Computed values

We ran r2SCAN+rVV10 on (Nb2O5)0.37(Al2O3)0.35(La2O3)0.28 glass (remark: a learned potential made the glass) and found that its vibrational entropy at 300 K is 2.31 k_B per atom and its zero-point energy is 72.8 meV/atom. When non-crystalline Ni54Zr19Si27 is calculated with DFT (r2SCAN) (remark: a learned potential made the glass), the vibrational entropy at 300 K is 3.48 k_B per atom and the zero-point energy is 39.9 meV/atom. When (ZrO2)0.438(HfO2)0.26(TiO2)0.26(Ta2O5)0.042 glass is calculated with r2SCAN+rVV10 (remark: a learned potential made the glass), the vibrational entropy at 300 K is 2.25 k_B per atom and the zero-point energy is 70.5 meV/atom. We ran r2SCAN+rVV10 on (SiO2)0.54(B2O3)0.255(Al2O3)0.204 glass (remark: a learned potential made the glass) and found that its vibrational entropy at 300 K is 1.67 k_B per atom and its zero-point energy is 109 meV/atom. We ran r2SCAN+rVV10 on amorphous Ti51Nb32Ta17 oxide (remark: a learned potential made the glass) and found that its vibrational entropy at 300 K is 2.23 k_B per atom and its zero-point energy is 73.1 meV/atom. We ran r2SCAN+rVV10 on As23Sb23Se54 glass (remark: a learned potential made the glass) and found that its vibrational entropy at 300 K is 5.23 k_B per atom and its zero-point energy is 23.8 meV/atom. When (TiO2)0.645(Bi2O3)0.29(GeO2)0.065 glass is calculated with r2SCAN+rVV10 (remark: a learned potential made the glass), the vibrational entropy at 300 K is 2.69 k_B per atom and the zero-point energy is 64.0 meV/atom. We ran r2SCAN+rVV10 on (Ta2O5)0.622(MgO)0.319(Al2O3)0.059 glass (remark: a learned potential made the glass) and found that its vibrational entropy at 300 K is 2.33 k_B per atom and its zero-point energy is 73.2 meV/atom. We ran r2SCAN+rVV10 on amorphous Zn63Al22W10Mg5 oxide (remark: a learned potential made the glass) and found that its vibrational entropy at 300 K is 2.48 k_B per atom and its zero-point energy is 69.0 meV/atom. We ran r2SCAN+rVV10 on Ge31As31S38 glass (remark: a learned potential made the glass) and found that its vibrational entropy at 300 K is 4.03 k_B per atom and its zero-point energy is 35.7 meV/atom. We ran r2SCAN+rVV10 on Ge41As20Te39 glass (remark: a learned potential made the glass) and found that its vibrational entropy at 300 K is 5.16 k_B per atom and its zero-point energy is 23.8 meV/atom. When B46N27H27 glass (at.%, mass density 2.363 g cm⁻³) is calculated with r2SCAN+rVV10 (remark: a learned potential made the glass; the glass is under strong stress), the vibrational entropy at 300 K is 0.641 k_B per atom and the zero-point energy is 185 meV/atom. We ran DFT (r2SCAN) on non-crystalline Zr66.7Co16.6Fe16.6 (remark: a learned potential made the glass) and found that its vibrational entropy at 300 K is 4.56 k_B per atom and its zero-point energy is 26.1 meV/atom. When amorphous Hf88Al12 oxynitride with 41% N is calculated with r2SCAN+rVV10 (remark: a learned potential made the glass), the vibrational entropy at 300 K is 2.41 k_B per atom and the zero-point energy is 70.0 meV/atom. We ran r2SCAN+rVV10 on Si0.66Zr0.19La0.15O0.609N0.877 glass (remark: a learned potential made the glass) and found that its vibrational entropy at 300 K is 1.80 k_B per atom and its zero-point energy is 93.2 meV/atom. We ran r2SCAN+rVV10 on Hf0.59Al0.41O0.788N0.671 glass (remark: a learned potential made the glass) and found that its vibrational entropy at 300 K is 2.13 k_B per atom and its zero-point energy is 77.0 meV/atom. When (ZrO2)0.475(Al2O3)0.13(HfO2)0.203(SiO2)0.192 glass is calculated with r2SCAN+rVV10 (remark: a learned potential made the glass), the vibrational entropy at 300 K is 2.03 k_B per atom and the zero-point energy is 79.4 meV/atom. When amorphous Ge20Sb13Te67 is calculated with r2SCAN+rVV10 (remark: a learned potential made the glass), the vibrational entropy at 300 K is 5.88 k_B per atom and the zero-point energy is 18.3 meV/atom. We ran r2SCAN+rVV10 on In20Te80 glass (at.%) (remark: a learned potential made the glass) and found that its vibrational entropy at 300 K is 6.06 k_B per atom and its zero-point energy is 17.1 meV/atom. When amorphous Si52B29P19 oxide is calculated with r2SCAN+rVV10 (remark: a learned potential made the glass), the vibrational entropy at 300 K is 1.65 k_B per atom and the zero-point energy is 112 meV/atom. We ran r2SCAN+rVV10 on amorphous Nb62Ti20Al11Si7 oxide (remark: a learned potential made the glass) and found that its vibrational entropy at 300 K is 2.16 k_B per atom and its zero-point energy is 76.3 meV/atom. When B10C58H32 glass (at.%, mass density 2.536 g cm⁻³) is calculated with r2SCAN+rVV10 (remark: a learned potential made the glass; the glass is under strong stress), the vibrational entropy at 300 K is 0.455 k_B per atom and the zero-point energy is 217 meV/atom. When amorphous Si45Al42Hf13 oxide is calculated with r2SCAN+rVV10 (remark: a learned potential made the glass), the vibrational entropy at 300 K is 1.78 k_B per atom and the zero-point energy is 94.0 meV/atom. We ran r2SCAN+rVV10 on Ge5Te52S43 glass (remark: a learned potential made the glass) and found that its vibrational entropy at 300 K is 5.06 k_B per atom and its zero-point energy is 28.0 meV/atom. We ran r2SCAN+rVV10 on Si0.66B0.27Ba0.07O1.328N0.311 glass (remark: a learned potential made the glass) and found that its vibrational entropy at 300 K is 1.67 k_B per atom and its zero-point energy is 109 meV/atom. When amorphous Hf82Lu18 oxide is calculated with r2SCAN+rVV10 (remark: a learned potential made the glass), the vibrational entropy at 300 K is 2.51 k_B per atom and the zero-point energy is 65.8 meV/atom. When Si0.89Al0.11O0.993N0.635 glass is calculated with r2SCAN+rVV10 (remark: a learned potential made the glass), the vibrational entropy at 300 K is 1.44 k_B per atom and the zero-point energy is 106 meV/atom. When Ge14Te38Se48 glass is calculated with r2SCAN+rVV10 (remark: a learned potential made the glass), the vibrational entropy at 300 K is 5.46 k_B per atom and the zero-point energy is 22.8 meV/atom. When (HfO2)0.795(Nb2O5)0.205 glass is calculated with r2SCAN+rVV10 (remark: a learned potential made the glass), the vibrational entropy at 300 K is 2.41 k_B per atom and the zero-point energy is 69.3 meV/atom. We ran r2SCAN+rVV10 on (SiO2)0.78(P2O5)0.099(GeO2)0.121 glass (remark: a learned potential made the glass) and found that its vibrational entropy at 300 K is 1.78 k_B per atom and its zero-point energy is 103 meV/atom. We ran DFT (r2SCAN) on non-crystalline Ti55Al27Nb18 (remark: a learned potential made the glass; some cells are partly ordered) and found that its vibrational entropy at 300 K is 3.52 k_B per atom and its zero-point energy is 38.0 meV/atom. We ran r2SCAN+rVV10 on (SiO2)0.69(ZnO)0.31 glass (remark: a learned potential made the glass) and found that its vibrational entropy at 300 K is 2.02 k_B per atom and its zero-point energy is 93.7 meV/atom.